DFT results

Within r²SCAN, CrFe2Zn (space group #35) is found to have a Vzz(Cr) of -2.83 ×10²¹ V/m², a Cr-site field-gradient asymmetry parameter of 0.80, a magnitude of CQ(Cr) of 10.3 MHz, a position of the highest-frequency peak in the chromium NQR spectrum of 5.66 MHz, a Vzz(Zn) of -3.54 ×10²¹ V/m² and a Zn-site field-gradient asymmetry parameter of 0.42. Ba2CuMo2F14 (space group #15) was studied in r2SCAN+U, where its Vzz(Ba) equals -7.71 ×10²¹ V/m², its Ba-site field-gradient asymmetry parameter equals 0.52, its magnitude of CQ(Ba) equals 44.0 MHz, its position of the highest-frequency peak in the barium NQR spectrum equals 23.0 MHz, its Vzz(Cu) equals -13.8 ×10²¹ V/m² and its Cu-site field-gradient asymmetry parameter equals 0.15. LaPuNBr3 (space group #12) was studied in r2SCAN+rVV10, where its Vzz(La) equals 8.15 ×10²¹ V/m², its La-site field-gradient asymmetry parameter equals 0.98, its magnitude of CQ(La) equals 40.6 MHz, its position of the highest-frequency peak in the lanthanum NQR spectrum equals 7.80 MHz, its Vzz(N) equals 2.05 ×10²¹ V/m² and its N-site field-gradient asymmetry parameter equals 0.76. Within r²SCAN, CuZnS2 (space group #160) is found to have a Vzz(Cu) of -3.07 ×10²¹ V/m², a Cu-site field-gradient asymmetry parameter of 0.00, a magnitude of CQ(Cu) of 16.3 MHz, a position of the highest-frequency peak in the copper NQR spectrum of 8.17 MHz, a Vzz(Zn) of 0.82 ×10²¹ V/m² and a Zn-site field-gradient asymmetry parameter of 0.00. Within r²SCAN, Hf4SiC2P (space group #187) is found to have a Vzz(Si) of -8.16 ×10²¹ V/m², a Si-site field-gradient asymmetry parameter of 0.00, a Vzz(C) of 0.18 ×10²¹ V/m², a C-site field-gradient asymmetry parameter of 0.00 and a Vzz(P) of 0.01 ×10²¹ V/m². Within r2SCAN+U+rVV10, Cu2NpBr6 (space group P21/c) is found to have a Vzz(Cu) of 7.74 ×10²¹ V/m², a Cu-site field-gradient asymmetry parameter of 0.16, a magnitude of CQ(Cu) of 41.1 MHz and a position of the highest-frequency peak in the copper NQR spectrum of 20.7 MHz. Within r²SCAN, La5RuIn2 (space group #55) is found to have a Vzz(Ru) of 14.2 ×10²¹ V/m², a Ru-site field-gradient asymmetry parameter of 0.68, a magnitude of CQ(Ru) of 158 MHz, a position of the highest-frequency peak in the ruthenium NQR spectrum of 44.2 MHz, a Vzz(In) of -5.20 ×10²¹ V/m² and an In-site field-gradient asymmetry parameter of 0.68. Within r²SCAN, Y2Ni15Ru2 (space group #166) is found to have a Vzz(Y) of 1.62 ×10²¹ V/m², an Y-site field-gradient asymmetry parameter of 0.00, a Vzz(Ru) of 7.15 ×10²¹ V/m², a Ru-site field-gradient asymmetry parameter of 0.00, a magnitude of CQ(Ru) of 79.6 MHz and a position of the highest-frequency peak in the ruthenium NQR spectrum of 23.9 MHz.